{"compound": "(10-14)-oriented rhombohedral molybdenum sesquioxide surface", "space_group": "R-3c", "method": "r2SCAN", "surface energy γ [J/m2]": 2.28}
{"compound": "beta-RbSmMo2O8", "system": "praseodymium substituting for samarium, under the most favorable growth conditions for the defect", "method": "r2SCAN with HSE06 band edges", "energy of formation for net charge 0 with the electron chemical potential at the VBM [eV]": -0.07}
{"compound": "monoclinic Al2AmBr8", "space_group": "P2/c", "method": "r2SCAN+rVV10", "electron band mass [m_0]": 0.43}
{"compound": "rhombohedral Sr4NiO6", "space_group": "R-3c", "system": "evaluated at temperature T = 600 K", "method": "r2SCAN+U", "grain-interior phonon thermal conductivity parallel to a at 100 nm grain size [W m-1 K-1]": 1.9, "b-axis κph within one 100 nm crystallite [W m-1 K-1]": 1.9, "lattice thermal conductivity κL of an individual 100 nm crystallite along the c axis [W m-1 K-1]": 2.2}
{"compound": "orthorhombic BaIn", "space_group": "Cmcm", "method": "HSE06 + spin-orbit coupling", "thermopower S (undoped, T = 300 K) [uV/K]": 3, "thermopower S (undoped, T = 600 K) [uV/K]": -2, "thermopower S (undoped, T = 900 K) [uV/K]": -10}
{"compound": "tetragonal chromium disilicide", "space_group": "I4/mmm", "method": "Boltzmann transport in two models of scattering (r2SCAN's bands fitted to HSE06's, with spin-orbit coupling)", "dual-sign Seebeck coefficient at 600 K [uV/K]": 0.0}
{"compound": "trigonal Hg3Zn3SeTe5", "space_group": "P3m1", "method": "r2SCAN", "wavenumber of the lowest-lying optical phonon at the Brillouin zone centre (negative if imaginary) [cm^-1]": 15.72}
{"compound": "monoclinic zirconium triselenide", "space_group": "P2_1/m", "method": "HSE06", "calculated single-layer band gap [eV]": 1.31}